DFT results

vdW-DF3-opt2 gives SnSi2Ge2O9 (C2) a volume of the conventional unit cell of 337.4 Å³ and a number of atoms in the cell of 28.
r²SCAN+U gives MnP4O11 (P-1, triclinic) a cell volume of 835.8 Å³ and a number of atoms in the cell of 64.
hybrid DFT (HSE06) gives YBO2Se (Cmc21) a volume of the unit cell of 389.6 Å³ and a number of atoms in the cell of 20.
DFT (PBEsol) predicts that Cd4TeS3 (P-43m) has a unit-cell volume (8 atoms) of 215.7 Å³.
DFT (PBEsol) predicts that Ti2Ni2Si (Immm, orthorhombic) has a unit cell volume of 132.2 Å³ and a number of formula units Z of 2.
r²SCAN+rVV10 predicts that Cr2AsP3 (Pm, monoclinic) has a unit cell volume of 93.66 Å³ and a number of atoms in the cell of 6.
DFT (PBEsol) predicts that double perovskite La2MgZrO6 has a unit cell volume of 261.8 Å³ and a number of formula units Z of 2.
DFT (r2SCAN) predicts that V5Si3 (I4/mcm, tetragonal) has a unit cell volume of 410.9 Å³, a number of atoms in the cell of 32 and a volume per atom of 12.84 Å³.
SevenNet-l3i5 (machine-learned potential) predicts that Rh3Co (Pm-3m, cubic) has a unit-cell volume of 53.50 Å³, a number of formula units Z of 1 and a volume per atom of 13.37 Å³.
DFT (PBE) gives Ba2GeMoO6 (P4/mmm) a unit-cell volume (Z = 1) of 134.1 Å³.
PET-OMat-S+D3(BJ) (machine-learned potential) gives rock-salt SrSe (Fm-3m, cubic) a conventional cell volume (8 atoms) of 240.5 Å³ and a volume per atom of 30.06 Å³.
rVV10 gives C16H10O4S10 (P-1) a conventional cell volume of 1057 Å³ and a number of atoms in the cell of 80.